Simulation summary

When the Mg2ZrO4(010) surface in C2/m, #12 (5.0 Å thin film) is calculated with r²SCAN+rVV10, the valence band maximum below the vacuum level is 3.93 eV. We ran r2SCAN on the high-temperature lanthanum borate(001) surface (top layer 2 O, then La, from the bulk band edges) and found that its valence band maximum below the vacuum level is 5.76 eV. We ran HSE06 on the (102) surface of CdIn2SiAs4 in I-42m (ending in As over CdIn2SiAs2, from the bulk band edges) and found that its valence band maximum below the vacuum level is 5.38 eV. We ran HSE06 on a (210)-oriented surface of RbBF4 (rubidium tetrafluoroborate) in Pnma, #62 (top layer F, then F and RbBF2, from the bulk band edges) and found that its valence band maximum below the vacuum level is 10.72 eV. We ran r²SCAN+rVV10 on the (103) surface of Ba2TeF2 in I4/mmm (ending in F over Ba, from the bulk band edges) and found that its valence band maximum below the vacuum level is 3.89 eV. When a (100)-oriented surface of GdMnO3 (gadolinium manganite) in Pnma, #62 is calculated with r2SCAN, the valence band maximum below the vacuum level is 4.47 eV. When the (210) surface of cubic perovskite KMnF3 in Pm-3m (ending in KF over MnF2, from the bulk band edges) is calculated with r²SCAN+U, the valence band maximum below the vacuum level is 4.54 eV. We ran r²SCAN+rVV10 on the (101) surface of TaO(BO3) in Imma and found that its valence band maximum below the vacuum level is 6.71 eV. When the SrGa2As2(001) surface in P2/m, #10 (top layer Ga, then As and Sr, from the bulk band edges) is calculated with HSE06, the valence band maximum below the vacuum level is 3.64 eV. We ran r2SCAN on the Ca3Ta2O8(02-1) surface in P-1, #2 and found that its valence band maximum below the vacuum level is 6.01 eV. When the elpasolite K2NaCrF6(110) surface (5.8 Å thin film) is calculated with r²SCAN+rVV10, the valence band maximum below the vacuum level is 5.11 eV. We ran r2SCAN on the BaCaSi(101) surface in Pnma, #62 (top layer Ba, then Si, Ba and Ca, from the bulk band edges) and found that its valence band maximum below the vacuum level is 2.40 eV. When the Si2GeN4(010) surface in P21/m, #11 (4.4 Å thin film) is calculated with rSCAN, the valence band maximum below the vacuum level is 6.14 eV. We ran LDA on the (10-10) surface of Rb2AgRhCl6 in P-3m1 (12.0 Å film) and found that its valence band maximum below the vacuum level is 5.02 eV. We ran r2SCAN on the AuBiTe(001) surface in P213, #198 (10.3 Å thin film) and found that its valence band maximum below the vacuum level is 4.55 eV. We ran HSE06 on the (011) surface of Ca4MgS5 in Immm (ending in half a plane of Mg over S, from the bulk band edges) and found that its valence band maximum below the vacuum level is 5.77 eV. When the (210) surface of rock-salt MnO in Fm-3m (ending in MnO over MnO, from the bulk band edges) is calculated with HSE06, the valence band maximum below the vacuum level is 4.80 eV. We ran r2SCAN on the (112) surface of Ca3MoO6 in P21/c and found that its valence band maximum below the vacuum level is 5.68 eV. When a two-dimensional (2D) nanosheet of Sb2SeS2 (biaxially strained in plane by +1.5%) is calculated with HSE06@PBE, the valence band maximum below the vacuum level is 5.64 eV. We ran r²SCAN+U on the Sc3WO7(001) surface in C2221, #20 (top layer Sc2O3, then 2 O, from the bulk band edges) and found that its valence band maximum below the vacuum level is 3.96 eV. We ran r2SCAN on the Cu2(PO4)F(10-1) surface in C2/c, #15 (top layer O, then O and Cu, from the bulk band edges) and found that its valence band maximum below the vacuum level is 6.97 eV. We ran PBEsol on the monoclinic scandium oxyfluoride(010) surface in P21/c, #14 (5.1 Å thin film) and found that its valence band maximum below the vacuum level is 3.82 eV. We ran HSE06 on the (111) surface of PbSe2 in Pa-3 (ending in half a plane of Pb over Se, from the bulk band edges) and found that its valence band maximum below the vacuum level is 3.66 eV. When the scheelite-type potassium periodate(001) surface is calculated with r2SCAN, the valence band maximum below the vacuum level is 8.22 eV.